Computed values

[DFT-r2SCAN] Ca5In2 in Ibam: cell volume V = 929.9 Å³, number of atoms in the cell = 28, volume per atom = 33.21 Å³
[SevenNet-l3i5 (machine-learned potential)] Ti2NbN3 in Immm: volume of the conventional unit cell = 120.9 Å³, number of atoms in the cell = 12